Computed values

Within SevenNet-0 (machine-learned potential), ScZnAlO4 (space group R3m) is found to have a unit cell volume (hexagonal axes, 21 atoms) of 234.1 Å³ and a volume per atom of 11.15 Å³.
Within MACE-MPA-0 (machine-learned potential), Sr$_2$MgBN$_3$ (space group P4/mmm) is found to have a unit cell volume of 112.8 Å³ and a number of atoms in the cell of 7.
Cs$_3$BiSbBr$_9$ (space group P3m1) was studied in PBE, where its unit cell volume equals 581.3 Å³ and its number of formula units Z equals 1.
Ni$_2$GeSi (space group P2$_1$) was studied in PBE, where its unit cell volume equals 101.2 Å³ and its number of formula units Z equals 2.